Computed values

r2SCAN with HSE06 band edges run on La2MgPtO6 (P21/c), interstitial O (remark: further charges may be stable) finished: zero phonon line (hole capture at charge -2) = 2.01 eV, relaxation energy (hole capture at charge -2) = 1.10 eV, classical barrier to nonradiative capture (hole capture at charge -2) = 0.19 eV